Zr5N6 (space group C2/m) | r2SCAN | unit cell volume 283.6 Å³ | number of formula units Z 2
Y5Sb4S (space group I4/m) | r2SCAN+rVV10 | unit cell volume 557.2 Å³ | number of formula units Z 2
tetragonal PbMgBiH (space group P4/nmm) | PBEsol | cell volume V 179.3 Å³ | number of formula units Z 2 | volume per atom 22.42 Å³
orthorhombic HfZr3Au4Al4 (space group Imm2) | r2SCAN | volume of the conventional unit cell 445.7 Å³ | number of formula units Z 2